[r2SCAN] InAu₄La (F4̄3m): total magnetic moment = 0.00 μB per formula unit
[r²SCAN+rVV10] Mg₂SrP₂ (P3̄m1): magnetic moment = 0.00 μB per formula unit
[MS-PBEl] Ga₃Ni₁₂Ir (P4/mmm) (remark: another spin order may be lower): total magnetic moment per formula unit = 5.03 Bohr magnetons
[r2SCAN] VRbO₃ (P4mm): total magnetic moment = 0.00 μB/formula unit
[mBEEF] AgCuTiF₈ (P3m1) (remark: another spin order may be lower): net magnetic moment = 1.00 μB/formula unit
[r2SCAN] TlLu₂C (P6₃/mmc): magnetic moment = 0.00 μB per formula unit
[r²SCAN+U+rVV10] Fe₂Cl₁₃ (P1̄): total magnetic moment = 0.00 μB/formula unit
[r2SCAN] KMnSe2 (R-3m): net moment = 0.00 μB/formula unit
[r2SCAN] GaInCu₂S₄ (I4̄2m): total moment μ_tot = 0.00 μB per formula unit
[r²SCAN+rVV10] PuAg₂Cs₃Cl₉ (P3̄m1): net moment per formula unit = 0.00 μB
[r²SCAN+rVV10] AlNiGe (F4̄3m): net magnetic moment = 0.00 μB/formula unit
[r2SCAN] Ca4MgPtSi2 (I4/mcm): total spin moment per formula unit = 0.00 μB